{"compound": "monoclinic CoS2O8", "space_group": "C2/m", "method": "r2SCAN+U+rVV10 shifted to the HSE06 gap", "theoretical onset energy in excess of the band gap Eg [eV]": 0.12, "photon energy hν at the 10 per micron onset of direct absorption [eV]": 2.44, "direct contribution to the absorption coefficient at 589 nm [per μm]": 0.00, "ideal solar conversion efficiency of a 0.5 micron thick PV cell without phonon-assisted absorption [%]": 12.9}
{"compound": "rhombohedral Ti5CN4", "space_group": "R-3m", "method": "DFT (r2SCAN)", "bulk resistivity at room temperature [μΩ cm]": 19.0}
{"compound": "trigonal Hf2Se3Te", "space_group": "P3m1", "method": "SOGGA", "density of states within about 0.2 eV of the Fermi energy [states/eV per atom]": 0.200}
{"compound": "Ti4Mn4N", "space_group": "P4/mmm", "method": "DFT (r2SCAN)", "ρ [g/cc]": 5.71, "cohesive energy [eV/atom]": 4.54, "D(EF) [per eV per atom]": 0.79}
{"compound": "Ti3FeCu2Al3", "space_group": "P-62m", "method": "DFT (r2SCAN)", "unscreened free-carrier plasma energy ħω_p [eV]": 2.77, "lowest principal unscreened plasma frequency [eV]": 2.46, "lowest plasmon excitation energy [eV]": 16.11, "quasi-static Q_LSPR (−ε1/ε2) at 633 nm": 0.12, "solar absorptivity of the opaque material [%]": 43, "luminous transmittance of a 10 nm thick film [%]": 22}
{"compound": "rhombohedral MnBaRb2I6", "space_group": "R-3", "method": "r2SCAN+U+rVV10", "theoretical smallest direct band-gap energy Eg,dir [eV]": 3.85, "theoretical Eg^SOC [eV]": 3.62}
{"compound": "cubic AlGa3Sb4", "space_group": "P-43m", "system": "temperature: 300 K", "method": "r2SCAN+rVV10", "lattice thermal conductivity [W/(m K)]": 41, "isotopically pure κph [W/(m K)]": 42, "lattice thermal conductivity including grain-boundary scattering (100 nm grains) [W/(m K)]": 9.1, "phonon thermal diffusivity Dph [mm²/s]": 30, "CV per unit volume [MJ/(m³ K)]": 1.36, "heat-capacity-weighted anharmonic linewidth-to-frequency ratio in percent": 0.46}
{"compound": "tetragonal GaInPd2Ca", "space_group": "P4/nmm", "method": "DFT (r2SCAN)", "Ga 4s orbital occupancy per atom": 1.3, "normalized first moment of the occupied Ga 4s projected density of states about EF [eV]": -6.67, "Ga 4p orbital occupancy per atom": 2.4, "normalized first moment of the occupied Ga 4p projected density of states about EF [eV]": -2.80}
{"compound": "trigonal Cu2SrF6", "space_group": "P-31m", "method": "AK13", "max. atomic spin moment ms [Bohr magnetons]": 0.766}
{"compound": "3C-SiC", "method": "DFT (r2SCAN)", "vL (polycrystal) [km/s]": 12.45, "aggregate shear-wave velocity VS [km/s]": 7.965, "elastic-constant Debye temperature TD [K]": 1197, "expt.": "longitudinal speed of sound = 11.2 km/s (cubic), Debye temperature = 1200 K (3C); SiC (phase not stated): transverse speed of sound = 7.7 km/s (ceramic, hot-pressed)"}
{"compound": "triclinic AlCdI4", "space_group": "P-1", "method": "hybrid DFT (HSE06)", "theoretical smallest direct band-gap energy Eg,dir [eV]": 3.37, "theoretical Eg^SOC [eV]": 3.14, "theoretical SOC-corrected minimum direct gap [eV]": 3.27}
{"compound": "tetragonal CdMgCs2P2", "space_group": "P-4m2", "method": "r2SCAN+rVV10", "me* (DOS) [m_e]": 0.42, "effective density of states for electrons at T = 300 K [per cm³]": 6.8e+18, "CB1–CB2 separation [eV]": 0.67, "hole effective mass mp* [m_e]": 0.70, "density of states effective mass of holes [m_e]": 2.2, "hole effective density of states (Nv) at 300 K [per cm³]": 8e+19}